When AuZr<sub>2</sub> (I4/mmm) is calculated with r2SCAN, the PDOS(E<sub>F</sub>) of zirconium 4d orbitals per eV per atom of Zr is 0.36 and the PDOS(E<sub>F</sub>) of gold 5d orbitals per eV per atom of Au is 0.046. We ran PET-OMAD-S (machine-learned potential) on CrB-type VB (Cmcm) (-1.2% biaxial strain in the (100) plane) (remark: without LO-TO splitting) and found that its highest Γ-point phonon frequency is 809 cm-1. When Ag<sub>3</sub>Pt (Pm-3m) is calculated with PET-OMAD-S (machine-learned potential), the lowest optical-branch frequency at the BZ center (negative for an imaginary mode) is 113.2 cm-1. We ran r2SCAN on SnGa<sub>3</sub>Sc<sub>4</sub> (Imm2) and found that its electric field gradient V<sub>zz</sub> at Sn is -8.54 ×10²¹ V/m² and its asymmetry parameter of the electric field gradient at Sn is 0.04. We ran r2SCAN on Hf<sub>3</sub>ScS<sub>6</sub>(001) surface (C2/m) (outermost layer half a plane of Hf, subsurface 3 S) and found that its isotropic part of the surface stress tensor (positive for tension) is -0.6 N/m. When MgSrO<sub>2</sub> (P4/nmm) is calculated with PBEsol (remark: without LO-TO splitting), the highest Γ-point phonon frequency is 621 cm-1. We ran r²SCAN with spin–orbit coupling on Ga<sub>2</sub>Co<sub>2</sub>SrB (P4/mmm) and found that its B orbital moment for magnetization along the c axis is -0.003 μ_B and its boron orbital moment m<sub>orb</sub> for S ∥ a is 0.001 μ_B. We ran r²SCAN with spin–orbit coupling on Zn<sub>2</sub>Cu<sub>2</sub>Ca<sub>3</sub>As<sub>4</sub> (P-3m1) (remark: The undoped crystal's own electrons and holes change the coefficient by 10 μV/K or more up to 10¹⁸ per cm³ at 300 K, up to 10¹⁹ at 600 K and up to 10²⁰ at 900 K, and the second set's often at heavier doping and lower temperature too. Those values hang on the gap, and on giving electrons and holes the same relaxation time. r2SCAN usually makes a gap too narrow. HSE06 gives these bands a gap of 0.61 eV) and found that its thermopower S (undoped, T = 300 K) is -59 uV/K, its thermopower S (undoped, T = 600 K) is 13 uV/K and its thermopower S (undoped, T = 900 K) is 27 uV/K. Measurements on CoCO3 (R-3c) find a bulk modulus of 125 GPa. When spherocobaltite (CoCO<sub>3</sub>) is calculated with revPBE, Reuss's bound, as under hydrostatic pressure, the bulk modulus is 98 GPa. When a two-dimensional (2D) nanosheet of PtSn<sub>2</sub>S<sub>6</sub> (C2/m) (2 layers) is calculated with MACE-MPA-0+D3(BJ) (machine-learned potential), the cleavage energy is 0.48 J/m2. When FeKO<sub>2</sub> (Pbca) is calculated with r²SCAN+U, the total magnetic moment per atom is 0.00 μB per atom. We ran PBEsol on Zr<sub>2</sub>WTaC<sub>4</sub> (P2/m) and found that its density of states within about 0.2 eV of the Fermi energy is 0.299 states/eV per atom, its shear modulus (VRH average) is 210.3 GPa, its Young's modulus (Voigt–Reuss–Hill average) is 511.7 GPa, its Voigt-Reuss-Hill Poisson ratio ν<sub>VRH</sub> is 0.216, its isotropic aggregate V<sub>P</sub> is 7.352 km/s and its v<sub>t</sub> (polycrystal) is 4.423 km/s. When Mo<sub>2</sub>HfO<sub>8</sub> (P-3m1) (-3.6% biaxial strain in the (0001) plane, other dimensions held) is calculated with HSE06+BSE, the lowest direct exciton binding energy is 1.250 eV, the energy of the first bright exciton is 3.759 eV and the n(589 nm) with excitonic effects is 2.085. When RhIr3ZnB3 (Pmmm) is calculated with r2SCAN, the second-order elastic constant C<sub>44</sub> is 50.0 GPa, the second-order elastic constant C<sub>55</sub> is 55.0 GPa and the second-order elastic constant C<sub>66</sub> is 91.7 GPa. When GaInB<sub>2</sub>N<sub>4</sub> (I-42m) is calculated with PBEsol, the lowest optical-branch frequency at the BZ center (negative for an imaginary mode) is 204.8 cm-1, the direction-averaged optical dielectric constant is 6.325, the isotropic average of the lattice thermal conductivity tensor at 300 K is 36.33 W m-1 K-1, the phonon thermal conductivity κ<sub>ph</sub> in the plane normal to c at 300 K is 36.16 W m-1 K-1, the phonon thermal conductivity along the c-axis at 300 K is 36.66 W m-1 K-1 and the directionally averaged lattice thermal conductivity at 300 K without isotope scattering is 37.02 W m-1 K-1. When Ta4N5 (I4/m) is calculated with r2SCAN, the average partial charge on tantalum by Bader partitioning is 2.20 e and the average partial charge on nitrogen by Bader partitioning is -1.76 e.